[r2SCAN meta-GGA] C15 V2Ta in Fd-3m: lowest optical phonon at the zone centre (negative if imaginary) = 147.3 cm⁻¹, mean linear thermal expansion coefficient at 300 K = 6.737 10⁻⁶/K, mean Grüneisen parameter at 300 K = 1.587, heat capacity at constant pressure at 300 K = 72.18 J/(mol K), entropy at 298.15 K = 91.44 J/(mol K)
[DFT (PBEsol)] L12 yttrium trialuminide (YAl3) in Pm-3m: lowest optical phonon at the zone centre (negative if imaginary) = 182.7 cm⁻¹, mean linear thermal expansion coefficient at 300 K = 13.61 10⁻⁶/K, mean Grüneisen parameter at 300 K = 1.640, heat capacity at constant pressure at 300 K = 93.72 J/(mol K), entropy at 298.15 K = 107.24 J/(mol K)
[PET-OMAD-S (machine-learned potential)] HfBe5 in P6/mmm: lowest optical phonon at the zone centre (negative if imaginary) = 242.9 cm⁻¹, mean linear thermal expansion coefficient at 300 K = 8.450 10⁻⁶/K, mean Grüneisen parameter at 300 K = 1.051, heat capacity at constant pressure at 300 K = 104.10 J/(mol K), entropy at 298.15 K = 86.94 J/(mol K)
[r2SCAN meta-GGA] BeBaSi in Pnma: lowest optical phonon at the zone centre (negative if imaginary) = 47.44 cm⁻¹, mean linear thermal expansion coefficient at 300 K = 11.90 10⁻⁶/K, mean Grüneisen parameter at 300 K = 1.022, heat capacity at constant pressure at 300 K = 66.03 J/(mol K), entropy at 298.15 K = 94.35 J/(mol K)
[PET-OMAD-S (machine-learned potential)] In3P2As in Pmn2_1: lowest optical phonon at the zone centre (negative if imaginary) = 43.25 cm⁻¹, mean linear thermal expansion coefficient at 300 K = 4.349 10⁻⁶/K, mean Grüneisen parameter at 300 K = 0.548, heat capacity at constant pressure at 300 K = 138.42 J/(mol K), entropy at 298.15 K = 209.46 J/(mol K)
[PET-OMAD-S (machine-learned potential)] rammelsbergite (nickel diarsenide) (NiAs2): lowest optical phonon at the zone centre (negative if imaginary) = 112.2 cm⁻¹, mean linear thermal expansion coefficient at 300 K = 9.221 10⁻⁶/K, mean Grüneisen parameter at 300 K = 1.387, heat capacity at constant pressure at 300 K = 70.11 J/(mol K), entropy at 298.15 K = 89.61 J/(mol K)
[r2SCAN meta-GGA] Al3Co2Ru in P4/mmm: lowest optical phonon at the zone centre (negative if imaginary) = 150.5 cm⁻¹, mean linear thermal expansion coefficient at 300 K = 8.070 10⁻⁶/K, mean Grüneisen parameter at 300 K = 1.626, heat capacity at constant pressure at 300 K = 132.42 J/(mol K), entropy at 298.15 K = 131.16 J/(mol K)
[DFT (PBEsol)] wurtzite aluminum nitride (AlN) in P6_3mc: lowest optical phonon at the zone centre (negative if imaginary) = 234.4 cm⁻¹, mean linear thermal expansion coefficient at 300 K = 2.992 10⁻⁶/K, thermal expansion coefficient across the c axis at 300 K = 3.183 10⁻⁶/K, thermal expansion coefficient along the c axis at 300 K = 2.611 10⁻⁶/K, mean Grüneisen parameter at 300 K = 0.747, heat capacity at constant pressure at 300 K = 30.60 J/(mol K); vs experimental value: linear thermal expansion coefficient 4.8 10⁻⁶/K (hexagonal, 293 to 773 K), linear thermal expansion coefficient 5.27 10⁻⁶/K (hexagonal, in the basal plane, 293 to 1073 K), linear thermal expansion coefficient 4.2 10⁻⁶/K (along c, 293 to 1073 K), heat capacity 30.2 J/(mol K) (300 K, tabulated as constant-volume specific heat)
[r2SCAN meta-GGA] cotunnite (PbCl2) in Pnma, at 2 GPa: lowest optical phonon at the zone centre (negative if imaginary) = 26.71 cm⁻¹, mean linear thermal expansion coefficient at 300 K = 19.75 10⁻⁶/K, mean Grüneisen parameter at 300 K = 1.539, heat capacity at constant pressure at 300 K = 74.22 J/(mol K), entropy at 298.15 K = 128.37 J/(mol K); vs experimental value: PbCl2 (Pnma) at ambient pressure: linear thermal expansion coefficient 31 10⁻⁶/K (293 to 393 K), heat capacity 77.1 J/(mol K) (298 K); PbCl2 (orthorhombic, Pnma) at ambient pressure: standard entropy 136 J/(mol K) (298 K)
[r2SCAN meta-GGA] Sc2IrCu in Fm-3m: lowest optical phonon at the zone centre (negative if imaginary) = 104.6 cm⁻¹, mean linear thermal expansion coefficient at 300 K = 10.36 10⁻⁶/K, mean Grüneisen parameter at 300 K = 1.782, heat capacity at constant pressure at 300 K = 97.28 J/(mol K), entropy at 298.15 K = 141.04 J/(mol K)
[PET-OMAD-S (machine-learned potential)] AgAlSiTe4 in I-4: lowest optical phonon at the zone centre (negative if imaginary) = 45.07 cm⁻¹, mean linear thermal expansion coefficient at 300 K = 10.09 10⁻⁶/K, mean Grüneisen parameter at 300 K = 0.742, heat capacity at constant pressure at 300 K = 164.85 J/(mol K), entropy at 298.15 K = 283.08 J/(mol K)
[DFT (PBEsol)] NiMoTi2 in Fm-3m: lowest optical phonon at the zone centre (negative if imaginary) = 207.8 cm⁻¹, mean linear thermal expansion coefficient at 300 K = 8.035 10⁻⁶/K, mean Grüneisen parameter at 300 K = 1.598, heat capacity at constant pressure at 300 K = 94.52 J/(mol K), entropy at 298.15 K = 111.24 J/(mol K)
[PET-OMAD-S (machine-learned potential)] ordered Ga0.75Al0.25P0.5As0.5 in Cmm2: lowest optical phonon at the zone centre (negative if imaginary) = 73.59 cm⁻¹, mean linear thermal expansion coefficient at 300 K = 4.155 10⁻⁶/K, mean Grüneisen parameter at 300 K = 0.520, heat capacity at constant pressure at 300 K = 44.84 J/(mol K), entropy at 298.15 K = 58.64 J/(mol K)
[DFT (PBEsol)] CaAuAs in P63mc: lowest optical phonon at the zone centre (negative if imaginary) = 50.38 cm⁻¹, mean linear thermal expansion coefficient at 300 K = 17.73 10⁻⁶/K, thermal expansion coefficient across the c axis at 300 K = 11.76 10⁻⁶/K, thermal expansion coefficient along the c axis at 300 K = 29.68 10⁻⁶/K, mean Grüneisen parameter at 300 K = 1.567, heat capacity at constant pressure at 300 K = 73.95 J/(mol K)
[PET-OMAD-S (machine-learned potential)] cadmium sulfate (CdSO4) in Cmcm: lowest optical phonon at the zone centre (negative if imaginary) = 46.50 cm⁻¹, mean linear thermal expansion coefficient at 300 K = 8.995 10⁻⁶/K, mean Grüneisen parameter at 300 K = 0.688, heat capacity at constant pressure at 300 K = 103.02 J/(mol K), entropy at 298.15 K = 126.30 J/(mol K); vs experimental value: CdSO4 (orthorhombic, Pmn21): standard entropy 123 J/(mol K) (298 K); CdSO4 (α): heat capacity 99.6 J/(mol K) (298 K)
[DFT (PBEsol)] Al6CuRu in Fm-3m: lowest optical phonon at the zone centre (negative if imaginary) = 102.5 cm⁻¹, mean linear thermal expansion coefficient at 300 K = 18.89 10⁻⁶/K, mean Grüneisen parameter at 300 K = 2.730, heat capacity at constant pressure at 300 K = 191.36 J/(mol K), entropy at 298.15 K = 230.00 J/(mol K)
[DFT (PBEsol)] TiTaMo2 in F-43m: lowest optical phonon at the zone centre (negative if imaginary) = 164.6 cm⁻¹, mean linear thermal expansion coefficient at 300 K = 6.671 10⁻⁶/K, mean Grüneisen parameter at 300 K = 1.722, heat capacity at constant pressure at 300 K = 97.44 J/(mol K), entropy at 298.15 K = 127.48 J/(mol K)
[PET-OMAD-S (machine-learned potential)] AgCoMg2 in P4/mmm: lowest optical phonon at the zone centre (negative if imaginary) = 118.2 cm⁻¹, mean linear thermal expansion coefficient at 300 K = 19.19 10⁻⁶/K, mean Grüneisen parameter at 300 K = 1.855, heat capacity at constant pressure at 300 K = 95.04 J/(mol K), entropy at 298.15 K = 126.84 J/(mol K)
[PET-OMAD-S (machine-learned potential)] BaP in C2/m: lowest optical phonon at the zone centre (negative if imaginary) = 75.51 cm⁻¹, mean linear thermal expansion coefficient at 300 K = 18.21 10⁻⁶/K, mean Grüneisen parameter at 300 K = 1.477, heat capacity at constant pressure at 300 K = 48.40 J/(mol K), entropy at 298.15 K = 77.82 J/(mol K)
[DFT (PBEsol)] Au2Zr in I4/mmm: lowest optical phonon at the zone centre (negative if imaginary) = 106.5 cm⁻¹, mean linear thermal expansion coefficient at 300 K = 10.22 10⁻⁶/K, thermal expansion coefficient across the c axis at 300 K = 10.77 10⁻⁶/K, thermal expansion coefficient along the c axis at 300 K = 9.138 10⁻⁶/K, mean Grüneisen parameter at 300 K = 2.287, heat capacity at constant pressure at 300 K = 75.21 J/(mol K)
[r2SCAN meta-GGA] Al2IrNb in P4/mmm: lowest optical phonon at the zone centre (negative if imaginary) = 132.4 cm⁻¹, mean linear thermal expansion coefficient at 300 K = 7.189 10⁻⁶/K, mean Grüneisen parameter at 300 K = 1.639, heat capacity at constant pressure at 300 K = 90.40 J/(mol K), entropy at 298.15 K = 104.04 J/(mol K)
[PET-OMAD-S (machine-learned potential)] FeB-type titanium monoboride (TiB): lowest optical phonon at the zone centre (negative if imaginary) = 252.9 cm⁻¹, mean linear thermal expansion coefficient at 300 K = 6.480 10⁻⁶/K, mean Grüneisen parameter at 300 K = 1.269, heat capacity at constant pressure at 300 K = 35.96 J/(mol K), entropy at 298.15 K = 28.08 J/(mol K); vs experimental value: linear thermal expansion coefficient 8.6 10⁻⁶/K, standard entropy 24.24 J/(mol K) (298 K)
[r2SCAN meta-GGA] ordered Sc0.5In0.5N in Pmmm: lowest optical phonon at the zone centre (negative if imaginary) = 104.2 cm⁻¹, mean linear thermal expansion coefficient at 300 K = 8.803 10⁻⁶/K, mean Grüneisen parameter at 300 K = 1.914, heat capacity at constant pressure at 300 K = 40.54 J/(mol K), entropy at 298.15 K = 39.70 J/(mol K)
[r2SCAN meta-GGA] ordered Sc0.5In0.25Al0.25N in Cmmm: lowest optical phonon at the zone centre (negative if imaginary) = 140.2 cm⁻¹, mean linear thermal expansion coefficient at 300 K = 9.196 10⁻⁶/K, mean Grüneisen parameter at 300 K = 2.032, heat capacity at constant pressure at 300 K = 38.96 J/(mol K), entropy at 298.15 K = 34.30 J/(mol K)